compound; symmetry; lab value; functional; result
RuSn; P6/mmm; -; r2SCAN; "theoretical density 9.24 g/cm3; decomposition energy ΔEd (compound minus competing phases) 120 meV/atom; E_coh 4.78 eV/atom; density of states at the Fermi level 0.72 per eV per atom"
3R-copper(I) gallium oxide; -; density = 6.034 g/cm³ (X-ray); r²SCAN+rVV10; "theoretical density 6.36 g/cm3; decomposition energy ΔEd (compound minus competing phases) -12 meV/atom; E_coh 4.77 eV/atom"
YNiSi; No. 62; -; r2SCAN; "theoretical density 5.73 g/cm3; decomposition energy ΔEd (compound minus competing phases) 9 meV/atom; E_coh 5.31 eV/atom; density of states at the Fermi level 0.55 per eV per atom"
NaLuHg2F6; Cmcm; -; r2SCAN; "theoretical density 7.55 g/cm3; decomposition energy ΔEd (compound minus competing phases) 42 meV/atom; E_coh 4.03 eV/atom"
RbLa2AgSe4; R-3m; -; r²SCAN+rVV10; "theoretical density 5.53 g/cm3; decomposition energy ΔEd (compound minus competing phases) 47 meV/atom; E_coh 4.68 eV/atom"
ScNiGa₅; No. 123; -; r2SCAN; "theoretical density 6.73 g/cm3; E_coh 3.73 eV/atom; density of states at the Fermi level 0.342 per eV per atom"
manganese monoselenide; No. 101; MnSe (Fm-3m): density = 5.55 g/cm³ (288 K), cohesive energy = 680 kJ/mol, or 3.52 eV per atom (heats of formation); PBE; "theoretical density 5.25 g/cm3; decomposition energy ΔEd (compound minus competing phases) 87 meV/atom; E_coh 3.62 eV/atom"
Ge; Ia-3; "density = 5846 kg/m³ (δ, cubic, metastable, decompressed from high pressure); Ge (Fd-3m): cohesive energy = 377 kJ/mol"; r2SCAN; "theoretical density 5.70 g/cm3; decomposition energy ΔEd (compound minus competing phases) 167 meV/atom; E_coh 3.71 eV/atom; density of states at the Fermi level 0.10 per eV per atom"
CsHgO; No. 139; -; r²SCAN+rVV10; "theoretical density 6.32 g/cm3; decomposition energy ΔEd (compound minus competing phases) 79 meV/atom; E_coh 2.38 eV/atom"
D024 TiPt₃; No. 194; -; r2SCAN; "theoretical density 17.44 g/cm3; decomposition energy ΔEd (compound minus competing phases) -65 meV/atom; E_coh 6.35 eV/atom; density of states at the Fermi level 0.24 per eV per atom"
Li2BaZnSbAs; C2/m; -; PBE; "theoretical density 4.72 g/cm3; decomposition energy ΔEd (compound minus competing phases) 11 meV/atom; E_coh 2.71 eV/atom"
CrV₃O₈; No. 8; -; r²SCAN+U; "theoretical density 4.65 g/cm3; decomposition energy ΔEd (compound minus competing phases) 25 meV/atom; density of states at the Fermi level 0.03 per eV per atom"
CsCo₂S₃; No. 63; -; r2SCAN; "theoretical density 3.78 g/cm3; decomposition energy ΔEd (compound minus competing phases) 28 meV/atom; E_coh 3.90 eV/atom; density of states at the Fermi level 0.20 per eV per atom"
ScAlSe₃; No. 161; -; r2SCAN; "theoretical density 4.56 g/cm3; E_coh 4.42 eV/atom"
CsIr₂Ge₂; No. 139; -; r2SCAN; "theoretical density 8.80 g/cm3; E_coh 4.85 eV/atom; density of states at the Fermi level 0.541 per eV per atom"
SrAl4O7; C2/c; SrAl4O7 (β, orthorhombic, Cmme): density = 4.84 g/cm³ (single crystal, X-ray density, phase prepared at high pressure); r²SCAN+rVV10; "theoretical density 3.28 g/cm3; decomposition energy ΔEd (compound minus competing phases) 30 meV/atom; E_coh 6.42 eV/atom"
CaHgBr₄; No. 12; -; r²SCAN+rVV10; "theoretical density 5.05 g/cm3; decomposition energy ΔEd (compound minus competing phases) 21 meV/atom; E_coh 2.88 eV/atom"
CuSbF8; Cmme; -; PBE; "theoretical density 3.24 g/cm3; decomposition energy ΔEd (compound minus competing phases) -7 meV/atom; E_coh 3.39 eV/atom"
La₂NiAu; No. 38; -; r2SCAN; "theoretical density 8.67 g/cm3; decomposition energy ΔEd (compound minus competing phases) 40 meV/atom; E_coh 4.53 eV/atom; density of states at the Fermi level 0.96 per eV per atom"
Co₈H; No. 164; -; r2SCAN; "theoretical density 8.89 g/cm3; E_coh 4.43 eV/atom; density of states at the Fermi level 0.59 per eV per atom"
La₂SnI₂; No. 164; -; r2SCAN; "theoretical density 5.13 g/cm3; decomposition energy ΔEd (compound minus competing phases) -26 meV/atom; E_coh 4.17 eV/atom"
Y₅Pt₂In₄; No. 55; -; r2SCAN; "theoretical density 8.00 g/cm3; decomposition energy ΔEd (compound minus competing phases) -5 meV/atom; E_coh 4.72 eV/atom; density of states at the Fermi level 0.54 per eV per atom"
Mo₂WSn₆; No. 21; -; r2SCAN; "theoretical density 10.32 g/cm3; avg. NN distance rNN 2.897 angstrom; a-axis length 5.208 angstrom; length of lattice vector b 9.017 angstrom; c-axis length 7.455 angstrom; avg. distance from Mo to its 10 NNs 2.963 angstrom"
Li₂CrF₄; No. 12; -; r²SCAN+U; "theoretical density 3.02 g/cm3; decomposition energy ΔEd (compound minus competing phases) 141 meV/atom"